Computed values

r2SCAN predicts that orthorhombic Lu5Y3O12 (I2_12_12_1) has a low-frequency dielectric constant of 12.8. r2SCAN predicts that orthorhombic scandium orthovanadate (Cmcm) has a low-frequency dielectric constant of 13.4. r2SCAN and r2SCAN+rVV10 predicts that rhombohedral RbLaS2 (R-3m) has a low-frequency dielectric constant of 11.5. PBEsol gives ScGaAlN3 (P3m1) a low-frequency dielectric constant of 38.2. r2SCAN predicts that orthorhombic Mg2(BO3)F (Pnma) has a low-frequency dielectric constant of 7.2. LDA gives orthorhombic GaAlPAs (Pmm2) a low-frequency dielectric constant of 12.3. r2SCAN and r2SCAN+rVV10 predicts that 2H-tungsten(IV) telluride (P6_3/mmc) has a low-frequency dielectric constant of 15.1. r2SCAN predicts that M-yttrium orthotantalate (C2/c) has a low-frequency dielectric constant of 18.7. r2SCAN gives monoclinic Cu2Nb8O21 (C2/m) a low-frequency dielectric constant of 32.0. r2SCAN and r2SCAN+rVV10 predicts that orthorhombic Na2ZnSn2S6 (Fdd2) has a low-frequency dielectric constant of 8.3. Experiment gives CaSO4 (Cmcm) a static permittivity of 6.3 (anhydrite, electromagnetic well-logging value). r2SCAN predicts that anhydrite (anhydrous calcium sulfate) has a low-frequency dielectric constant of 6.6. PBEsol predicts that orthorhombic Ca3CdO4 (Pmmm) has a low-frequency dielectric constant of 16.4. r2SCAN and r2SCAN+rVV10 gives tetragonal Cd5TeS4 (I-4m2) a low-frequency dielectric constant of 9.6. r2SCAN predicts that hexagonal BaCdOPo (P6_3mc) (under biaxial strain of +2.25% in the (10-10) plane, other dimensions fixed) (remark: doubtful) has a low-frequency dielectric constant of 14.2. r2SCAN+U+rVV10 and HSE06 predicts that hexagonal caesium nickel chloride (P6_3/mmc) has a low-frequency dielectric constant of 6.1. r2SCAN predicts that monoclinic SrMgPO4F (C2/c) has a low-frequency dielectric constant of 10.3.